Simulation summary

PBEsol run on Sc2InGaN4 (#6), at the lattice parameters of Sc2InAlN4 finished: frequency of the lowest Γ-point optical mode (negative values denote imaginary frequencies) = 99.55 cm⁻¹
r2SCAN run on CsLiMgH4 (#160) finished: enthalpy of formation = -0.35 eV atom⁻¹
sX-LDA run on Cu2CoSnSe4 (I-42m) finished: maximum site-projected spin moment = 2.724 μ_B
r2SCAN+rVV10 run on Ga2SbP (#122), temperature: 300 finished: maximum directional lattice thermal conductivity at 300 K from the Boltzmann transport equation with r2SCAN = 29.22 W/m-K, average lattice thermal conductivity κ_L at 300 K without isotope scattering (Boltzmann transport equation, r2SCAN) = 29.07 W/m-K, fractional four-phonon contribution to the inverse lifetime of heat-carrying phonons at 300 K from Boltzmann transport theory at the r2SCAN level = 13.1 %, thermal-conductivity-weighted median phonon mean free path at 300 K from r2SCAN BTE calculations = 286.8 nm, lattice thermal conductivity along the a axis at 300 K from the Boltzmann transport equation with r2SCAN = 29.22 W/m-K, lattice thermal conductivity along the b axis at 300 K (BTE, r2SCAN) = 29.22 W/m-K
r2SCAN run on Ti5HgB8 (Pmmm) finished: theoretical density = 6.31 g/cm^3, formation energy with respect to competing phases = 40 meV/atom, E_coh per atom = 6.18 eV atom⁻¹, DOS at the Fermi level = 0.20 per eV per atom
HSE06 run on Li6YLuBi4 (#12) finished: enthalpy of formation = -0.79 eV atom⁻¹
r2SCAN run on Ca2(C2O4)Cl2·2H2O (#12) finished: √⟨u_a²⟩ of C at 298 K = 0.078 Å, rms vibrational amplitude of C in the b direction at 298 K = 0.083 Å, rms thermal displacement of C atoms parallel to c at 298 K = 0.097 Å, √⟨u_a²⟩ of O at 298 K = 0.097 Å, rms vibrational amplitude of O in the b direction at 298 K = 0.096 Å, rms thermal displacement of O atoms parallel to c at 298 K = 0.117 Å
r2SCAN with HSE06 band edges run on Cu3VTe3S (#160), N_Te, under the most favorable growth conditions for the defect (remark: further charges may be stable) finished: formation energy at the VBM for charge state 0 = 2.46 eV, formation energy at the VBM for charge state -1 = 2.51 eV
r2SCAN+rVV10 with HSE06 band edges run on RbPaS3 (Pm-3m), Ho on Pa's site, in the growth that favours it most finished: formation energy at the VBM for charge state -2 = 2.32 eV
r2SCAN run on ScRu2 (#194) (remark: metallic, and in good metals electrons carry most of the heat) finished: B/G ratio = 3.95, compressional wave velocity = 5.69 km/s, transverse acoustic velocity = 2.48 km/s, mean acoustic wave velocity = 2.80 km/s, Debye temperature θ_D = 329 K, theoretical minimum κ_L = 0.93 W/m-K
vdW-DF-C09 run on CuAlS2 (#194), ε = +2.4% along [11-20], all other strain components zero finished: elastic strain energy = 3.794 meV/atom, uniaxial stress (tension positive) = 2.658 GPa
HSE06 run on Co(BrO4)2·6H2O (#164) finished: calculated smallest direct gap = 3.47 eV
SOGGA run on TiNb2WCo2 (#107), (001) plane strained biaxially by +3% finished: calculated energy gap = 0.00 eV
r2SCAN+rVV10 run on (C12H10O4N2)Cl2 (C2) finished: minimum hydrogen–oxygen bond distance d_min = 1.01 Å, minimum hydrogen–nitrogen bond distance d_min = 1.05 Å, minimum carbon–hydrogen bond distance d_min = 1.08 Å, minimum carbon–oxygen bond distance d_min = 1.22 Å, shortest C–C distance = 1.38 Å, minimum hydrogen–chlorine bond distance d_min = 1.98 Å
PBEsol run on EuI3 (#176) finished: volume = 37.1 Å^3/atom
r2SCAN run on NaSr4Sb3O12 (P21/c), at 600 K finished: frequency below which phonons contribute 50% of κ_L = 50 cm⁻¹, frequency below which phonons contribute 90% of κ_L = 280 cm⁻¹
r2SCAN run on ReAlGe (I4mm) finished: arithmetic mean of the phonon frequencies = 227 cm⁻¹, Debye temperature θ_D from the average phonon frequency = 436 K, width of the largest phonon bandgap = 14 cm⁻¹, ZPE = 42.2 meV/atom, constant-volume specific heat capacity at 298 K = 0.234 kJ/(kg K)
r2SCAN shifted to the HSE06 gap run on TiOF2 (#123) finished: refractive index for 589 nm light polarised normal to the c axis = 1.64, refractive index at 589 nm for light polarized along c = 2.52
r2SCAN+U+rVV10 run on RbTlVCl4 (#107) finished: volume = 27.5 Å^3/atom
r2SCAN run on BaAu8Zn4 (I4/mmm) finished: Zn quadrupolar coupling magnitude = 9.76 MHz, highest-frequency Zn NQR line = 2.78 MHz
r2SCAN run on IrAgIn4 (I4/mcm) finished: minimum iridium–indium bond distance d_min = 2.82 Å, minimum iridium–silver bond distance d_min = 2.85 Å
r2SCAN run on rock-salt ScSe (Fm-3m), dilute Cu solute (remark: it replaces Se; with a chemical potential of -3.57 eV for the replaced atom) finished: ΔH_sol (elemental solute reference) = -0.81 eV
r2SCAN+U run on CrNb2O6 (#12) finished: electric field gradient V_zz at Cr = 3.63 ×10²¹ V/m², asymmetry parameter of the electric field gradient at Cr = 0.70, Cr quadrupolar coupling magnitude = 13.2 MHz, highest-frequency Cr NQR line = 7.10 MHz, electric field gradient V_zz at Nb = 7.16 ×10²¹ V/m², asymmetry parameter of the electric field gradient at Nb = 0.53
r2SCAN run on BaPtAl4Ge2 (R-3m) finished: density of states at the Fermi energy = 0.35 per eV per atom